Computed values

LaAc (P4/mmm) / DFT-PBEsol / unit cell volume (2 atoms) 75.67 Å³
Zn2SiO5 (Imm2, #44) / DFT-r2SCAN / unit cell volume (32 atoms) 434.2 Å³ / volume per atom 13.57 Å³
K2Te2 (P63/mmc, #194) / DFT-r2SCAN / unit cell volume 336.3 Å³ / number of formula units Z 2
GaZnHf4O2 (P-6m2, #187) / SevenNet-0 (machine-learned potential) / unit cell volume 123.7 Å³ / number of formula units Z 1 / volume per atom 15.47 Å³
Sn7Ti3O20 (Cmmm, #65) / DFT-r2SCAN / unit cell volume 695.4 Å³ / number of formula units Z 2
body-centered cubic Rb / DFT-r2SCAN / unit cell volume 190.2 Å³ / number of atoms in the cell 2
Ga4Ag5 (I4/mmm, #139) / DFT-r2SCAN / unit cell volume 311.6 Å³ / number of atoms in the cell 18
FeCuF4 (Cmmm, #65) / DFT-PBE / unit cell volume 149.9 Å³ / number of atoms in the cell 12
AlRu2La2 (C2/c, #15) / TM / unit cell volume (20 atoms) 432.5 Å³
VSi (P213, #198) / DFT-r2SCAN / unit cell volume 104.6 Å³ / number of atoms in the cell 8 / volume per atom 13.07 Å³
CuY2RbS4 (Cmcm, #63) / r2SCAN+rVV10 / unit cell volume 737.6 Å³ / number of atoms in the cell 32 / volume per atom 23.05 Å³
ScGeSe2I (I-4m2) / DFT-PBEsol / unit cell volume 293.7 Å³ / number of formula units Z 2 / volume per atom 29.37 Å³
Mo6ThSe8 (R-3, #148) / DFT-r2SCAN / unit cell volume (hexagonal axes, Z = 3) 936.0 Å³
Cd2OF2 (I-42d, #122) / r2SCAN+D4 / unit cell volume 295.4 Å³ / number of formula units Z 4
CdI2-type HfS2 / vdW-DF2 / unit cell volume (3 atoms) 73.18 Å³ / volume per atom 24.39 Å³
Cd2Pd2Sr (I4/mmm, #139) / r2SCAN+rVV10 / unit cell volume (Z = 2) 230.2 Å³ / volume per atom 23.02 Å³
ordered Y2Se2.5S0.5 (P-1, #2) / DFT-r2SCAN / unit cell volume 282.3 Å³ / number of atoms in the cell 10 / volume per atom 28.23 Å³
CaMn2B2 (I4/mmm) / DFT-r2SCAN / unit cell volume 138.6 Å³ / number of formula units Z 2 / volume per atom 13.86 Å³
ordered CdSe0.2Te0.8 (R3m, #160) / PET-OMAD-S (machine-learned potential) / unit cell volume (hexagonal axes) 989.4 Å³ / number of atoms in the cell 30 / volume per atom 32.98 Å³
θ-TaN (P-6m2) / DFT-r2SCAN / unit cell volume (2 atoms) 21.56 Å³ / volume per atom 10.78 Å³
Zn2Hg2STe2Se (Pm, #6) / DFT-PBEsol / unit cell volume 218.5 Å³ / number of formula units Z 1
TiPt7 (I4/mmm) / DFT-r2SCAN / unit cell volume 242.9 Å³ / number of formula units Z 2
Sr2SeSO2 (Cm, #8) / SevenNet-0 (machine-learned potential) (remark: doubtful: the cells may differ in a second way, such as a distortion that only some of them made, so their differences needn't come from the stated change) / unit cell volume (Z = 2) 277.2 Å³
Zn2GeSiSb4 (I-4) / MACE-MPA-0 (machine-learned potential) / unit cell volume 462.3 Å³ / number of formula units Z 2
ordered WTiTe2.5Se1.5 (Pm, #6) / optB88-vdW / unit cell volume 310.4 Å³ / number of atoms in the cell 12
PdFr2F6 (Fm-3m, #225) / PET-MAD-S 1.6 (machine-learned potential) / unit cell volume 731.5 Å³ / number of atoms in the cell 36
ordered MgTe0.5S0.5 (Cm, #8) / DFT-PBEsol / unit cell volume 657.6 Å³ / number of atoms in the cell 24 / volume per atom 27.40 Å³
CdZnGeO4 (P2/m) / MACE-MPA-0 (machine-learned potential) / unit cell volume (Z = 2) 156.7 Å³
GaNi6Nb (P4/mmm, #123) / DFT-PBEsol / unit cell volume 91.40 Å³ / number of formula units Z 1 / volume per atom 11.42 Å³
Nb2Si3C5 (R3m, #160) / OFR2 / unit cell volume (hexagonal axes, Z = 3) 356.2 Å³
TiZnGaAl (Pmmm) / DFT-r2SCAN / unit cell volume 59.56 Å³ / number of atoms in the cell 4 / volume per atom 14.89 Å³
Pd4Cu2BiO8 (I4/mmm, #139) / DFT-r2SCAN / unit cell volume 432.9 Å³ / number of formula units Z 2